First-principles data

Task: estimate the r2SCAN meta-GGA result for zinc orthosilicate (space group Pbca).
Answer: shear modulus 45 GPa and Young's modulus 121 GPa

Q: What does r2SCAN meta-GGA give for LaPdSn (space group Pnma) (remark: metallic, and in good metals electrons carry most of the heat)?
A: The bulk over shear modulus is 2.79, the longitudinal sound speed is 3.81 km/s, the transverse sound speed is 1.88 km/s, the mean sound speed is 2.11 km/s, the Debye temperature is 216 K and the minimum lattice thermal conductivity is 0.50 W/(m K).

Task: estimate the r2SCAN meta-GGA result for ordered TiGe1.5Si0.5 (space group Pmma) (evaluated at temperature T = 600 K).
Answer: median free path (heat carriers) 19 nm, median speed (heat carriers) 3.2 km/s and median lifetime (heat carriers) 5.3 ps

Q: What does r2SCAN meta-GGA give for Zr6GeAs3P2 (space group C2/m)?
A: The field gradient Vzz (Ge) is 1.34 ×10²¹ V/m², the field gradient's asymmetry (Ge) is 0.61, the quadrupole coupling size (Ge) is 6.35 MHz, the highest NQR line (Ge) is 1.03 MHz, the field gradient Vzz (P) is 0.13 ×10²¹ V/m² and the field gradient's asymmetry (P) is 0.39.

Task: estimate the r2SCAN meta-GGA result for FeLa4Sb2S10 (space group Pbcm).
Answer: distance to the next valence band of its spin 0.13 eV

Q: What does DFT (PBEsol) give for YGe3 (space group Cmcm) (under biaxial strain of +1.6% in the (010) plane)?
A: The lowest optical phonon at the zone centre (negative if imaginary) is 53.25 cm⁻¹.

Q: What does DFT (PBEsol) give for Ir3MoTi4 (space group I4/mmm) (using the Hf4MoIr3 cell parameters)?
A: The density of states within about 0.2 eV of the Fermi level is 0.599 states/eV per atom, the shear modulus (Hill average) is 51.84 GPa, the Young's modulus (Hill average) is 134.6 GPa, the elastic constant C11 is 188.2 GPa, the elastic constant C12 is 80.07 GPa and the elastic constant C13 is 56.31 GPa.

Task: estimate the r²SCAN+rVV10 result for InTe2Se(10-1) surface (space group P21/m) (outermost layer TeSe, subsurface Te).
Answer: outer atoms move out from slab middle (Se) -0.03 Å and outer atoms move out from slab middle (Te) 0.09 Å

Q: What does PBEsol+DMFT at 600 K with a fixed double counting, paramagnetic give for V2MnCo3Si2 (space group Pn-3m) (double counting: fixed, bands: pbesol, kelvin: 600)?
A: The paramagnet's gap by DMFT is 0.0 eV, the mass enhancement by DMFT is 1.67, the electronic heat capacity coefficient γ by DMFT, per formula unit is 47.9 mJ/(mol K²), the paramagnet's largest lasting local moment along one axis by DMFT is 0.46 μB and the largest instantaneous local moment along one axis by DMFT is 1.83 μB.

Q: What does r2SCAN meta-GGA give for ordered Sr0.5Ca0.5Al (space group Amm2)?
A: The field gradient Vzz (Sr) is -1.49 ×10²¹ V/m², the field gradient's asymmetry (Sr) is 0.44, the quadrupole coupling size (Sr) is 11.0 MHz, the highest NQR line (Sr) is 1.80 MHz, the field gradient Vzz (Ca) is -0.07 ×10²¹ V/m² and the field gradient's asymmetry (Ca) is 0.72.

Task: estimate the r2SCAN meta-GGA result for LiP7 (space group I41/acd).
Answer: shear modulus 14.1 GPa, Young's modulus 34.8 GPa, Poisson ratio 0.24, density 2.17 g/cm³, hydrostatic bulk modulus 21.5 GPa and universal anisotropy index 0.96

Task: estimate the r²SCAN with HSE06 band edges result for a tellurium-on-antimony substitution in RhSbS3 (space group Pnma) (in the growth regime where the defect forms most readily) (remark: further charges may be stable).
Answer: formation energy with Fermi level in mid gap 0.86 eV

Q: What does r2SCAN meta-GGA give for CrAl6Ca4O16 (space group I-4)?
A: The energy of formation is -3.13 eV/atom.

Task: estimate the DD-RSH-CAM result for O vacancy in KPO3 (space group P21/c) (site 4e at 0.27 0.55 0.03) (remark: further charges may be stable).
Answer: transition level above valence band (+2/0) 5.27 eV and transition level below conduction band (+2/0) 5.11 eV

Q: What does r²SCAN+U give for Co2Tl2KF7 (space group C2)?
A: The net moment is 0.00 μB/atom.

Task: estimate the HSE06 hybrid DFT result for silicon ditelluride(010) surface (space group Ibam) (outermost layer Te, subsurface Si, from the bulk band edges).
Answer: surface electron affinity 4.68 eV

Task: estimate the r2SCAN meta-GGA result for InRhPt2 (space group I-4m2).
Answer: magnetisation 0.18 T and spin polarisation at Fermi level -39 %

Task: estimate the r2SCAN meta-GGA result for PdZrAs2 (space group P4/nmm).
Answer: states at the Fermi level 0.58 per eV per atom

Task: estimate the HSE06+SOC result for conduction-band electrons in BiRhZr (space group F-43m).
Answer: highest power factor over relaxation time (300 K) 22 ×10¹⁰ W/(m K² s), highest power factor over relaxation time (600 K) 62 ×10¹⁰ W/(m K² s) and highest power factor over relaxation time (900 K) 98 ×10¹⁰ W/(m K² s)

Task: estimate the r2SCAN meta-GGA result for ZnCrTa (space group R-3m).
Answer: net spin moment (with spin-orbit coupling) 0.43 μB per formula unit

Task: estimate the r2SCAN meta-GGA result for BaTiN2 (space group P4/nmm) (at 600 K).
Answer: median free path (heat carriers) 11 nm, median speed (heat carriers) 2.8 km/s and median lifetime (heat carriers) 5.0 ps

Q: What does DFT (PBEsol) give for Zn2HgMg2Se5 (space group R3m) (ε_[11-20] = +1%, uniaxial)?
A: The lowest optical phonon at the zone centre (negative if imaginary) is 20.30 cm⁻¹.

Q: What does HSE06 hybrid DFT give for LiRbGeF6 (space group P312)?
A: The theoretical least direct gap is 8.76 eV and the theoretical band gap with spin-orbit coupling is 8.71 eV.

Task: estimate the r2SCAN meta-GGA result for LiMgN2H18B3(10-10) surface (space group P63/m) (outermost layer 2 H, subsurface H).
Answer: surface energy 0.25 J/m2